First-principles data

formula & space group & functional & remark & result \\
\hline
Mo/In$_{2}$AsP(110) stack & - & r2SCAN with HSE06 band edges & this method failed a lab check: a barrier's change between two contacts on one III–V crystal; this method failed a lab check: a barrier's change between two nitrides or other such compounds on Si or Ge & n-type SBH -0.16 eV; p-type SBH 0.91 eV \\
In6TeO12 & R-3 & DFT (r2SCAN) & - & phonon cut-off frequency ν$_{max}$ 726 1/cm; average phonon frequency 345 1/cm; Debye temperature from the mean phonon frequency 662 K; largest gap in the phonon spectrum 13 1/cm; vibrational energy at 0 K 64.2 meV/atom; specific heat at constant volume at 298 K 0.364 kJ/(kg K) \\
SrCaCr$_{2}$O$_{8}$ & I$\bar{4}$m2 & DFT (r2SCAN) & - & Frohlich constant for electrons 3.83; E$_{b}$ (electron polaron) 196 meV; conduction-band polaron mass 3.5 mₑ; hole Fröhlich coupling constant 7.59; average LO phonon energy 49 meV \\
Y2Fe17C3 & R-3m & DFT (PBEsol) & - & a-axis resistivity at 300 K 100 μΩ-cm; ρ$_{c}$(300 K) 84 μΩ-cm \\